{"formula": "ZrTeS2", "sg": "P21/m, No. 11", "xc": "r2SCAN+rVV10 shifted to the HSE06 gap", "RI at 589 nm (along b)": 3.10, "index of refraction at 589 nm almost perpendicular to the ab-plane": 3.29, "real part of the refractive index at 589 nm with the electric field 4° off the a axis": 7.31}
{"formula": "Cs2ZnNiF6", "sg": "R-3m, No. 166", "xc": "r2SCAN+U shifted to the HSE06 gap", "n_o(589 nm)": 1.58, "real part of the refractive index for E ∥ c at 589 nm": 1.59}
{"formula": "chalcopyrite CuGaTe2", "sg": "I-42d", "measured": "refractive index = 2.83 (at 2480 nm), refractive index = 3.3 (chalcopyrite)", "xc": "r2SCAN+rVV10 shifted to the HSE06 gap", "n_o(589 nm)": 4.07, "real part of the refractive index for E ∥ c at 589 nm": 4.09}
{"formula": "SrCa3Ge2", "sg": "Pmc21", "xc": "r2SCAN shifted to the HSE06 gap", "n (E ∥ a, λ = 589 nm)": 4.32, "RI at 589 nm (along b)": 5.21, "real part of the refractive index for E ∥ c at 589 nm": 4.75}